Computed values

r2SCAN with the gap of HSE06, with independent particles gives GeTa2O6 (C2/c) a maximum refractive index over all polarization directions at a wavelength of 532 nm of 2.47.